Simulation summary

MoN (space group P63/mmc) was studied in MS2, where its unit cell volume equals 79.85 Å³ and its number of formula units Z equals 4.

Within DFT-PBE, Pb3Hf3N8 (space group Imm2) is found to have a unit cell volume (Z = 2) of 412.9 Å³.

lithium hafnate (Li2HfO3) (space group C2/c) was studied in DFT-r2SCAN, where its unit cell volume equals 238.6 Å³ and its number of formula units Z equals 4.

epsilon-triiron nitride was studied in optB86b-vdW, where its unit cell volume equals 78.99 Å³ and its number of atoms in the cell equals 8.

Within rigid-ion Morse (force field), titanium dioxide (TiO2) (space group P63/mmc) is found to have a unit cell volume (12 atoms) of 279.3 Å³ and a volume per atom of 23.27 Å³.

Mn2FeCo (space group Pmm2) was studied in MEAM (force field), where its unit cell volume (Z = 1) equals 47.05 Å³.

Rb2K2AlGa3H16 (space group Fmmm) was studied in DFT-PBEsol, where its unit cell volume equals 1159 Å³ and its number of atoms in the cell equals 96.

HfHgB (space group P-3m1) was studied in DFT-r2SCAN, where its unit cell volume equals 93.84 Å³ and its number of atoms in the cell equals 6.

Within r2SCAN+rVV10, La5AgSe8 (space group I-4) is found to have a unit cell volume (Z = 2) of 735.0 Å³ and a volume per atom of 26.25 Å³.

InAlCl4 (space group Pnma) was studied in r2SCAN+rVV10, where its unit cell volume equals 676.3 Å³, its number of atoms in the cell equals 24 and its volume per atom equals 28.18 Å³.

PbSiGe6 (space group Amm2) was studied in PET-OMat-S (machine-learned potential), where its unit cell volume equals 410.5 Å³, its number of formula units Z equals 2 and its volume per atom equals 25.66 Å³.

Y5P (space group R-3m) was studied in SevenNet-0 (machine-learned potential) (remark: doubtful: it relaxed to a cell whose proportions differ from the given one's by over 8%), where its unit cell volume (hexagonal axes, 18 atoms) equals 544.3 Å³.

ZrBi2 (space group Pnma) was studied in DFT-PBEsol, where its unit cell volume (Z = 4) equals 311.3 Å³.

Hf4GaAsN2 (space group P-6m2) was studied in DFT-r2SCAN, where its unit cell volume equals 122.8 Å³ and its number of formula units Z equals 1.

NaLiGa2Te4 (space group I-4) was studied in r2SCAN+rVV10, where its unit cell volume equals 507.0 Å³, its number of formula units Z equals 2 and its volume per atom equals 31.69 Å³.

Al4SiO8 (space group C2/m) was studied in DFT-r2SCAN, where its unit cell volume equals 247.0 Å³ and its number of atoms in the cell equals 26.

Zn2GeSiBiSb3 (space group P1) was studied in DFT-HSE06, where its unit cell volume equals 230.6 Å³ and its number of formula units Z equals 1.

Ca3PdPt (space group P21/c) was studied in DFT-r2SCAN, where its unit cell volume equals 525.0 Å³, its number of formula units Z equals 4 and its volume per atom equals 26.25 Å³.

Within PET-OMat-S (machine-learned potential), Ta2NbAg6 (space group R-3m) is found to have a unit cell volume (hexagonal axes, 27 atoms) of 471.9 Å³.

Gd2Sc2OsCl4 (space group Cc) was studied in DFT-r2SCAN, where its unit cell volume equals 894.2 Å³ and its number of atoms in the cell equals 36.

Ag2CuNTe4 (space group P-421m) was studied in DFT (LDA), where its unit cell volume equals 384.4 Å³, its number of atoms in the cell equals 16 and its volume per atom equals 24.02 Å³.

Within DFT-r2SCAN, ScB2O4F (space group Amm2) is found to have a unit cell volume (Z = 2) of 177.9 Å³.

Within DFT-HSE06, HfW (space group Fd-3m) is found to have a unit cell volume (Z = 8) of 291.9 Å³.

Within DFT-PBEsol, Ti2CrN (space group P-3m1) is found to have a unit cell volume (Z = 2) of 96.06 Å³.

platinum monoboride (PtB) (space group P63/mmc) was studied in revTPSS, where its unit cell volume (Z = 2) equals 43.32 Å³.

rock-salt potassium hydride was studied in PBEsol+D3, where its unit cell volume (Z = 4) equals 172.7 Å³ and its volume per atom equals 21.58 Å³.

PtSiS (space group P21/c) was studied in r2SCANh, where its unit cell volume (24 atoms) equals 394.6 Å³ and its volume per atom equals 16.44 Å³.

Within DFT-r2SCAN, HfSnO4 (space group I41md) is found to have a unit cell volume (Z = 4) of 296.7 Å³ and a volume per atom of 12.36 Å³.

SnGe (space group Imm2) was studied in DFT-PBEsol, where its unit cell volume equals 457.1 Å³ and its number of formula units Z equals 8.

CsAgHfTe3 (space group P21/m) was studied in r2SCAN+rVV10, where its unit cell volume equals 404.0 Å³ and its number of formula units Z equals 2.

Y5NiSb2 (space group Pnma) was studied in r2SCAN+rVV10, where its unit cell volume equals 845.1 Å³, its number of formula units Z equals 4 and its volume per atom equals 26.41 Å³.

Within DFT-r2SCAN, Ca4Ir3RhAg2 (space group Cm) is found to have a unit cell volume (20 atoms) of 425.9 Å³ and a volume per atom of 21.29 Å³.